Simulation summary

spin-polarised G0W0 from r2SCAN (with PBEsol+U's spin-orbit coupling added) run on calcium vanadium oxide CaV3O5 (Cmcm), start: r²SCAN finished: energy separation between spin-up and spin-down conduction band minima from single-shot GW on r2SCAN with SOC = 0.00 eV, spin-orbit-corrected offset of the lowest empty d level above EC in single-shot GW starting from r2SCAN = 0.00 eV